Calculated properties

Task: estimate the MACE-MPA-0 (machine-learned potential) result for In1 O2 Sc1 [R-3m, rhombohedral].
Answer: cell volume V (hexagonal axes) 190.5 Å³ and number of formula units Z 3

Task: estimate the PBEsol result for Au4 Ti1 [I4/m, tetragonal].
Answer: unit-cell volume (Z = 2) 165.2 Å³ and volume per atom 16.52 Å³

Q: What does r2SCAN give for Mg2 Sc1 [I4/mmm, tetragonal]?
A: The cell volume (Z = 2) is 138.2 Å³.

Task: estimate the r2SCAN result for Si1 Ti2 [I4/mcm, tetragonal].
Answer: volume of the conventional unit cell 186.0 Å³ and number of atoms in the cell 12

Q: What does r2SCAN give for Y2Au2Pb [P42/mnm]?
A: The unit cell volume is 478.0 Å³ and the number of formula units Z is 4.

Q: What does PBEsol give for Al1 As2 Ga3 N2 [Cm, monoclinic]?
A: The cell volume (16 atoms) is 258.7 Å³.

Q: What does PBEsol give for Al1 F12 Ga3 [Im-3m, cubic]?
A: The volume of the conventional unit cell is 430.9 Å³ and the number of formula units Z is 2.

Q: What does PBEsol give for LiNbO3-type ZnTiO3?
A: The volume of the unit cell (hexagonal axes, 30 atoms) is 306.6 Å³.

Q: What does PET-OMat-S (machine-learned potential) give for Ag1 Co1 In1 Pd1 [P3m1, trigonal]?
A: The unit cell volume (4 atoms) is 66.84 Å³ and the volume per atom is 16.71 Å³.

Q: What does LDA give for Al3 In1 P2 Sb2 [Amm2, orthorhombic]?
A: The cell volume V is 401.3 Å³ and the number of atoms in the cell is 16.

Task: estimate the r²SCAN+rVV10 result for Li2PdS2 [C2/m].
Answer: conventional cell volume (10 atoms) 167.8 Å³ and volume per atom 16.78 Å³

Task: estimate the r²SCAN+rVV10 result for I6 Mg1 Te2 [Fddd, orthorhombic].
Answer: unit cell volume 3122 Å³ and number of atoms in the cell 72